Simulation summary

crystal & symmetry & case & functional & remark & result \\
\hline
Sr3RuO6 & R-3 & - & r2SCAN+U & - & B$_{0}$ 99 GPa \\
ordered AlAs$_{0.5}$P$_{0.5}$ & P$\bar{4}$m2 & - & ensemble Monte Carlo (on r2SCAN's valleys corrected by HSE06) & - & electron drift velocity under an applied field of 100 kV/cm 1.56 10⁷ cm/s \\
cubic SrTe(100) with a hexagonal Hf$_{2}$S(0001) overlayer, fit 2 & - & - & r2SCAN+rVV10 with HSE06 band edges & this method failed a lab check: a barrier's change between two metals on one substrate & φ$_{Bn}$ 0.160 eV; φ$_{Bp}$ 2.04 eV \\
intermetallic ZrNiCd & Cmcm & - & r2SCAN & - & cell volume per atom 18 Å³ per atom \\
USr2Rb3Se6 & No. 12 & - & r2SCAN+rVV10 & - & principal component of the electric field gradient at the strontium site 2.42 ×10²¹ V/m²; Sr-site field-gradient asymmetry parameter 0.13; Sr quadrupolar coupling constant C$_{Q}$ (absolute value) 17.8 MHz; highest Sr NQR frequency 2.97 MHz \\
Ba$_{3}$Bi$_{2}$P$_{4}$O$_{16}$ & C2/c & substitutional fluorine impurity at the oxygen site, 8f site at (0.07, 0.09, 0.05) & r2SCAN with HSE06 band edges & - & unpaired-spin count for q = +1 0.00; unpaired-spin count for q = 0 1; unpaired-spin count for q = -1 0.00 \\
barium indium titanium sulfide (Ba$_{2}$InTiS$_{5}$) & Cmc2$_{1}$ & - & r2SCAN+rVV10 & - & average titanium spin moment with its induced spin polarisation included 1 μB \\
1L-MoS$_{2}$/Ti$_{0.8}$Y$_{0.2}$O$_{1.9}$ interface & - & - & dielectric-dependent PBE0 & a learned potential made the glass; this method failed its lab check & calculated E$_{g}$ (insulator) 4.924 eV \\
Sn$_{3}$Ta$_{2}$S$_{6}$Se$_{4}$ & P3m1 & at 1 gigapascals & rev-vdW-DF2 & - & density of states within about 0.4 eV of the Fermi energy 0.282 states/eV per atom \\
KSbP$_{2}$O$_{8}$ & R$\bar{3}$ & 300 K & r2SCAN & - & heat-carrier mean free path (median) 9.4 nm; median group velocity of heat-carrying phonons 2.7 km s⁻¹; median lifetime of heat-carrying phonons 3.5 ps \\
CaZnO2 & Pna21 & - & r2SCAN & - & inverse volume compressibility 73.2 GPa \\
copper arsenide (Cu$_{2}$As) & P4/nmm & - & r2SCAN & - & ratio of absorption cross-section to particle volume for a small sphere suspended in water at wavelengths of 400 to 700 nm 16 μm²/μm³; ratio of absorption cross-section to particle volume for a small sphere suspended in water at wavelengths of 700 to 1350 nm 6.3 μm²/μm³ \\
rhodium titanium sulfide (RhTi$_{5}$S$_{10}$) & P$\bar{1}$ & - & r2SCAN & - & ΔH$_{f}$ -1.4 eV per atom \\
lead magnesium oxide (PbMg$_{2}$O$_{4}$) & Pmma & light: lamp, lifetime: 1, gap: HSE06, bands: semilocal & AMSET (on r2SCAN's bands) & - & electron mobility (μ$_{e}$) of the cell's absorber 179.0 cm²/Vs; μ$_{h}$ in the photovoltaic cell 2.3 cm²/Vs \\
RbGeIO6 & P312 & - & r2SCAN+rVV10 & - & calculated energy band gap 3.5 eV \\
tetragonal SnO & - & oxygen vacancy neighboring a substitutional nitrogen impurity at the oxygen site & r2SCAN & - & (1+/1-) CTL above the VBM 0.29 eV \\
hexagonal GaNaCs$_{2}$F$_{6}$ & - & hole carriers & r2SCAN with spin–orbit coupling & The holes are so heavy that they may hop rather than move in bands, which the calculation assumes & thermoelectric power at 300 K and a carrier density of 1e+18 cm⁻³ 817 μV/K; thermoelectric power at 300 K and a carrier density of 1e+19 cm⁻³ 618 μV/K; thermoelectric power at 300 K and a carrier density of 1e+20 cm⁻³ 420 μV/K; thermoelectric power at 300 K and a carrier density of 1e+21 cm⁻³ 222 μV/K \\
C$_{10}$H$_{15}$N$_{3}$OS & P$\bar{1}$ & - & r2SCAN+rVV10 & - & ΔH$_{f}$ -0.2 eV per atom \\
intermetallic Y$_{2}$CoRu$_{3}$ & R$\bar{3}$m & - & r2SCAN & - & B$_{0}$ 155 GPa \\
In$_{2}$C$_{3}$N$_{6}$ & C2/m & uniaxial [100] strain of +3%, laterally clamped & PBEsol & - & min. optical phonon freq. at Γ (imag. as negative) -28.18 cm⁻¹ \\
TlCuThSe3 & Cmcm & - & r2SCAN+rVV10 & - & modulus of rigidity (G) 16.2 GPa; E-modulus 42.5 GPa; lateral contraction ratio ν 0.31; ρ 7.57 g cm⁻³; inverse volume compressibility 35.4 GPa; elastic anisotropy index Aᵁ 5.2 \\
magnesium manganese chromium oxide (MgMn$_{4}$Cr$_{2}$O$_{12}$) & C2 & - & r2SCAN+U+rVV10 & - & ρ 4.42 g cm⁻³ \\
yttrium scandium aluminum oxide (YSc$_{2}$AlO) & P4/mmm & - & r2SCAN & - & Y 4d projected DOS at the Fermi level (states/eV per Y atom) 1.01; Sc 3d projected DOS at the Fermi level (states/eV per Sc atom) 1.10; Al 3p projected DOS at the Fermi level (states/eV per Al atom) 0.086; O 2p projected DOS at the Fermi level (states/eV per O atom) 0.071 \\
strontium tin selenide (SrSn$_{5}$Se$_{6}$) & C2/m & - & r2SCAN+rVV10 & - & elastic stiffness C44 42.3 GPa; elastic stiffness C55 42.1 GPa; elastic stiffness C66 24.7 GPa; elastic stiffness C15 -14.9 GPa; elastic stiffness C25 24.9 GPa; elastic stiffness C35 4.9 GPa \\
francium lead fluoride (FrPb$_{2}$F$_{5}$) & I4/mmm & - & r2SCAN+rVV10 & - & electron band mass 0.42 m_0 \\
delafossite InAgO$_{2}$ & R$\bar{3}$m & 300 K & r2SCAN & - & heat-carrier mean free path (median) 66 nm; median group velocity of heat-carrying phonons 2.9 km s⁻¹; median lifetime of heat-carrying phonons 22 ps \\
LuFe$_{4}$Cm$_{3}$O$_{12}$ & Pm & - & r2SCAN+U & - & mean Lu Bader volume 11.9 Å³; mean Fe Bader volume 7.4 Å³; ⟨V$_{Bader}$⟩(Cm) 16.1 Å³; mean O Bader volume 11.9 Å³ \\
CsPbInCl6 & P312 & - & r2SCAN+rVV10 & - & cell volume per atom 36 Å³ per atom \\
Pd12PtBi3 & P4/mmm & - & r2SCAN & - & intensity reflection coefficient at 450 nm 65 %; intensity reflection coefficient at 550 nm 68 %; intensity reflection coefficient at 633 nm 65 %; intensity reflection coefficient at 650 nm 65 % \\
CrCeOS$_{2}$ & C2/m & - & r2SCAN & - & magnetic moment per atom 0.8 Bohr magnetons per atom \\
indium aluminum phosphide (InAl$_{5}$P$_{6}$) & R3 & lattice fixed to that of InGa$_{5}$P$_{6}$ & HSE06+BSE & - & n(589 nm) with excitonic effects 3.153 \\
amorphous aluminum silicon oxynitride (Al$_{0.57}$Si$_{0.43}$O$_{0.703}$N$_{0.675}$) & - & - & r2SCAN+rVV10 & a learned potential made the glass & optical relative permittivity ε$_{opt}$ 3.43; static dielectric constant (electronic + ionic) 9.03 \\